Simulation summary

vdW-DF-C09 run on IrCo3Ni2 (P-3m1) (remark: another spin order may be lower) finished: net magnetic moment = 6.26 μB/formula unit
r2SCAN+U run on SrNi2(AsO4)2 (R-3) finished: total magnetic moment = 0.00 μB/formula unit
r2SCAN+U run on LiCrB2O5 (P-1) finished: magnetic moment = 0.00 μB/formula unit
hybrid DFT (HSE06) run on triclinic TiAgCl6 (P-1) (remark: doubtful: it relaxed to a cell whose proportions differ from the given one's by over 8%; other calculations of this phase find no net moment) finished: total spin moment per formula unit = 1.00 μB
hybrid DFT (HSE06) run on hexagonal Ba3MgTiWO9 (P6_3mc) finished: total magnetic moment = 0.00 μB/formula unit
DFT (r2SCAN) run on CsBH4S4 (Cc) finished: total spin moment per formula unit = 0.00 μB
DFT (r2SCAN) run on trigonal Sc5Hg2B8 (P-3m1) finished: net moment = 0.00 μB per formula unit
ωB97X run on monoclinic Cu4CoSn2S7 (C2) (remark: not the ground state) finished: total spin moment = 3.00 μB per formula unit